{"compound": "Sr2Pd4AuGe3", "space_group": "#115", "method": "r2SCAN", "energy above hull [meV/atom]": 51, "cohesive energy [eV/atom]": 4.17, "states at Fermi level [per eV per atom]": 0.45, "unenhanced Sommerfeld coefficient [mJ/(mol K²)]": 10.6, "density [g/cm³]": 8.36, "formation energy with spin-orbit coupling [eV/atom]": -0.666}
{"compound": "Zn5Ga2", "space_group": "#72", "method": "r2SCAN", "energy above hull [meV/atom]": 80, "cohesive energy [eV/atom]": 1.78, "states at Fermi level [per eV per atom]": 0.27, "unenhanced Sommerfeld coefficient [mJ/(mol K²)]": 4.48, "density [g/cm³]": 6.95}
{"compound": "MgPd6As2", "space_group": "C2/m", "method": "r2SCAN", "energy above hull [meV/atom]": 57, "cohesive energy [eV/atom]": 3.99, "states at Fermi level [per eV per atom]": 0.34, "unenhanced Sommerfeld coefficient [mJ/(mol K²)]": 7.20, "density [g/cm³]": 9.70}
{"compound": "HfZrB4", "space_group": "P6/mmm", "method": "r2SCAN", "energy above hull [meV/atom]": 0.0, "cohesive energy [eV/atom]": 7.20, "states at Fermi level [per eV per atom]": 0.09, "unenhanced Sommerfeld coefficient [mJ/(mol K²)]": 1.26, "density [g/cm³]": 8.59, "formation energy with spin-orbit coupling [eV/atom]": -1.068}